triclinic CsGd(CO₃)₂ (space group #2) by DFT-r2SCAN => mean Bader basin volume (Cs) 32.9 Å³, mean Bader basin volume (Gd) 14.3 Å³, mean Bader basin volume (C) 3.0 Å³, mean Bader basin volume (O) 15.0 Å³
monoclinic RbCO₂N₄ (space group #15) by DFT-r2SCAN => mean Bader basin volume (Rb) 27.2 Å³, mean Bader basin volume (C) 5.2 Å³, mean Bader basin volume (O) 15.7 Å³, mean Bader basin volume (N) 12.1 Å³
monoclinic Fe₂Si₂O₇ (space group #14) by r2SCAN+U => mean Bader basin volume (Fe) 9.4 Å³, mean Bader basin volume (Si) 2.8 Å³, mean Bader basin volume (O) 17.8 Å³
Ca2Zn3Sn6 (space group Cmcm) by DFT-r2SCAN => mean Bader basin volume (Ca) 15.2 Å³, mean Bader basin volume (Zn) 18.9 Å³, mean Bader basin volume (Sn) 30.5 Å³
tetragonal NiRh₃ (space group #139) by DFT-r2SCAN => mean Bader basin volume (Ni) 10.3 Å³, mean Bader basin volume (Rh) 14.0 Å³
orthorhombic La₃Pt₄Sn₄ (space group #71) by DFT-r2SCAN => mean Bader basin volume (La) 21.6 Å³, mean Bader basin volume (Pt) 26.6 Å³, mean Bader basin volume (Sn) 21.0 Å³
trigonal Y₂Rh₁₂As₇ (space group #147) by DFT-r2SCAN => mean Bader basin volume (Y) 14.6 Å³, mean Bader basin volume (Rh) 16.4 Å³, mean Bader basin volume (As) 14.9 Å³
monoclinic Pd₃Te₂Se₂ (space group #12) by DFT-r2SCAN => mean Bader basin volume (Pd) 17.9 Å³, mean Bader basin volume (Te) 28.7 Å³, mean Bader basin volume (Se) 25.7 Å³
orthorhombic Ba₂Ag₃Te₄ (space group #64) by r2SCAN+rVV10 => mean Bader basin volume (Ag) 21.8 Å³, mean Bader basin volume (Ba) 26.8 Å³, mean Bader basin volume (Te) 35.7 Å³
α-FeSi₂ by DFT-r2SCAN => mean Bader basin volume (Fe) 11.2 Å³, mean Bader basin volume (Si) 12.8 Å³
tetragonal Y₂MgPd₅Zn₂ (space group #127) by DFT-r2SCAN => mean Bader basin volume (Y) 15.1 Å³, mean Bader basin volume (Mg) 6.2 Å³, mean Bader basin volume (Pd) 22.7 Å³, mean Bader basin volume (Zn) 12.8 Å³
monoclinic Rh₄SiB (space group #15) by DFT-r2SCAN => mean Bader basin volume (Rh) 16.0 Å³, mean Bader basin volume (Si) 8.4 Å³, mean Bader basin volume (B) 6.6 Å³
VNiPt6 (space group P4/mmm) by DFT-r2SCAN => mean Bader basin volume (V) 8.9 Å³, mean Bader basin volume (Ni) 10.2 Å³, mean Bader basin volume (Pt) 16.2 Å³
cubic Li₆NiBr₈ (space group #225) by r2SCAN+U => mean Bader basin volume (Li) 3.9 Å³, mean Bader basin volume (Ni) 11.3 Å³, mean Bader basin volume (Br) 36.1 Å³
tetragonal ScAuAl₂ (space group #123) by DFT-r2SCAN => mean Bader basin volume (Sc) 10.9 Å³, mean Bader basin volume (Au) 27.8 Å³, mean Bader basin volume (Al) 15.1 Å³
monoclinic Mn₅Pd₆Ge (space group #12) by DFT-r2SCAN => mean Bader basin volume (Mn) 11.4 Å³, mean Bader basin volume (Pd) 17.6 Å³, mean Bader basin volume (Ge) 14.7 Å³
Ti3RhIr2 (space group P4/mmm) by DFT-r2SCAN => mean Bader basin volume (Ti) 9.1 Å³, mean Bader basin volume (Rh) 19.6 Å³, mean Bader basin volume (Ir) 20.9 Å³
orthorhombic ordered CrSI₀.₅Br₀.₅ (space group #25) by r2SCAN+rVV10 => mean Bader basin volume (Cr) 10.0 Å³, mean Bader basin volume (S) 23.1 Å³, mean Bader basin volume (I) 42.5 Å³, mean Bader basin volume (Br) 34.7 Å³
tetragonal Mg₂In₉Bi (space group #123) by DFT-r2SCAN => mean Bader basin volume (Mg) 8.7 Å³, mean Bader basin volume (In) 28.7 Å³, mean Bader basin volume (Bi) 31.9 Å³
RbBeUS4 (space group P21/m) by DFT-r2SCAN => mean Bader basin volume (Rb) 28.2 Å³, mean Bader basin volume (Be) 1.9 Å³, mean Bader basin volume (U) 18.3 Å³, mean Bader basin volume (S) 29.2 Å³
SnSeS (space group Pmn21) by r2SCAN+rVV10 => mean Bader basin volume (Sn) 15.5 Å³, mean Bader basin volume (Se) 30.8 Å³, mean Bader basin volume (S) 27.9 Å³
orthorhombic SrPdZn₂Ge (space group #44) by DFT-r2SCAN => mean Bader basin volume (Sr) 18.8 Å³, mean Bader basin volume (Pd) 22.5 Å³, mean Bader basin volume (Zn) 17.8 Å³, mean Bader basin volume (Ge) 22.6 Å³
triclinic AgMn(PO₄)₂ (space group #2) by r2SCAN+U => mean Bader basin volume (Ag) 23.1 Å³, mean Bader basin volume (Mn) 6.5 Å³, mean Bader basin volume (P) 2.8 Å³, mean Bader basin volume (O) 14.4 Å³
rhombohedral CdGaSbTe (space group #160) by r2SCAN+rVV10 => mean Bader basin volume (Cd) 24.6 Å³, mean Bader basin volume (Ga) 20.8 Å³, mean Bader basin volume (Sb) 39.1 Å³, mean Bader basin volume (Te) 40.7 Å³
tetragonal Mg₄Cu₃ (space group #139) by DFT-r2SCAN => mean Bader basin volume (Mg) 9.3 Å³, mean Bader basin volume (Cu) 26.3 Å³
monoclinic Na₃Cr₂TiSe₆ (space group #12) by DFT-r2SCAN => mean Bader basin volume (Na) 9.4 Å³, mean Bader basin volume (Cr) 10.9 Å³, mean Bader basin volume (Ti) 10.7 Å³, mean Bader basin volume (Se) 32.0 Å³
Ba2Sr3Ca3 (space group R32) by DFT-r2SCAN => mean Bader basin volume (Ba) 48.5 Å³, mean Bader basin volume (Sr) 42.7 Å³, mean Bader basin volume (Ca) 73.2 Å³
TlBe2PuF8 (space group P-1) by r2SCAN+U => mean Bader basin volume (Tl) 31.2 Å³, mean Bader basin volume (Be) 1.3 Å³, mean Bader basin volume (Pu) 18.0 Å³, mean Bader basin volume (F) 15.2 Å³
hexagonal CaLaPd₂Pt₆B₂ (space group #191) by DFT-r2SCAN => mean Bader basin volume (Ca) 12.2 Å³, mean Bader basin volume (La) 21.2 Å³, mean Bader basin volume (Pd) 17.4 Å³, mean Bader basin volume (Pt) 19.2 Å³, mean Bader basin volume (B) 6.2 Å³
orthorhombic Pd₃SnTe (space group #26) by DFT-r2SCAN => mean Bader basin volume (Pd) 18.6 Å³, mean Bader basin volume (Sn) 17.8 Å³, mean Bader basin volume (Te) 27.4 Å³
CdFeTi(PO4)3 (space group R3c) by r2SCAN+U => mean Bader basin volume (Cd) 16.2 Å³, mean Bader basin volume (Fe) 7.3 Å³, mean Bader basin volume (Ti) 6.9 Å³, mean Bader basin volume (P) 2.8 Å³, mean Bader basin volume (O) 15.5 Å³
K2PtI2Br4 (space group I4/mmm) by r2SCAN+rVV10 => mean Bader basin volume (K) 23.2 Å³, mean Bader basin volume (Pt) 16.7 Å³, mean Bader basin volume (I) 43.5 Å³, mean Bader basin volume (Br) 35.9 Å³